{"formula": "Ag3TaTe4", "sg": "P-43m", "case": "p-type transport", "xc": "r²SCAN + SOC", "(S²σ/τ)_max at T = 300 K [×10¹⁰ W/(m K² s)]": 7.4, "(S²σ/τ)_max at T = 600 K [×10¹⁰ W/(m K² s)]": 23, "(S²σ/τ)_max at T = 900 K [×10¹⁰ W/(m K² s)]": 36}
{"formula": "CaMgMnCl6", "sg": "P42nm", "xc": "r²SCAN+U", "V_zz(Ca) [×10²¹ V/m²]": -0.78, "η of the EFG at Ca": 0.34, "Ca quadrupolar coupling constant C_Q (absolute value) [MHz]": 0.765, "highest NQR transition frequency for Ca [MHz]": 0.162, "V_zz(Mg) [×10²¹ V/m²]": 0.43, "η of the EFG at Mg": 0.65}
{"formula": "Y3SnSe2", "sg": "C2/c", "case": "(131) surface", "xc": "r2SCAN", "work function Φ [eV]": 3.21}
{"formula": "PbBi4Nb2O11Te", "sg": "Pmc21", "xc": "r²SCAN with the gap of HSE06, with independent particles", "extinction coefficient κ of the film at a wavelength of 248 nm": 1.75, "index of refraction of the film at 248 nm": 2.93}
{"formula": "CuCrO2 (1-102) grown on PbBrF (001)", "xc": "r²SCAN+rVV10", "interfacial work of separation [J m-2]": 0.41, "smallest cross-interface atomic separation [Å]": 2.88, "interfacial dipole [eV]": 0.39}
{"formula": "CaTaO2N", "sg": "Pmc21", "case": "(100) surface, ending in CaO over N, from the bulk band edges", "xc": "HSE06", "surface IP [eV]": 3.49}
{"formula": "Li2Ba3V2O7Cl4", "sg": "C2/m", "xc": "r2SCAN", "5p orbital population per Ba atom (occupied states)": 6.0, "mean energy of the filled barium 5p states measured from the valence band edge [eV]": -10.36, "3d orbital population per V atom (occupied states)": 3.0, "mean energy of the filled vanadium 3d states measured from the valence band edge [eV]": -3.04, "2p orbital population per O atom (occupied states)": 4.9, "mean energy of the filled oxygen 2p states measured from the valence band edge [eV]": -2.02}
{"formula": "CuMnCl6", "sg": "C2/m", "xc": "r²SCAN+U+rVV10", "magnetic moment on the copper atom [Bohr magnetons]": -0.58, "magnetic moment on the manganese atom [Bohr magnetons]": 3.15}
{"formula": "TaW6Co", "sg": "P4/mmm", "xc": "r2SCAN", "average volume per atom [Å^3/atom]": 15.7}
{"formula": "Sc2O2Se", "sg": "P-3m1", "case": "uniaxially strained by -3% along [0001], zero transverse strain", "xc": "LC-ωPBE", "calculated bandgap energy [eV]": 7.33}
{"formula": "Zr2FePdBi2", "sg": "I-42d", "case": "calculated at 300 K", "xc": "r2SCAN", "a-axis phonon thermal conductivity κ_ph [W/(m·K)]": 6.5, "κ_L along b [W/(m·K)]": 6.5, "κ_L,c [W/(m·K)]": 6.4}
{"formula": "ZrRhIr2", "sg": "P4/mmm", "xc": "r2SCAN", "unscreened intraband plasma energy [eV]": 6.24, "minimum unscreened ħω_p over polarizations [eV]": 5.79, "lowest plasmon frequency [eV]": 13.18, "plasmonic figure of merit −ε′/ε″ at 633 nm": 0.06, "opaque-surface solar absorptance α_sol [%]": 38, "visible transmittance T_vis at a film thickness of 10 nm [%]": 22}